Simulation summary

## MnO₆PdRh [P3̄1c]
r²SCAN results
magnetic moment: 0.22 μ_B/atom

## CeCs₃Se₆Th₂ [C2/m]
r2SCAN+rVV10 results
μ_Ce: 1.13 μB
μ_Th: 0.07 μB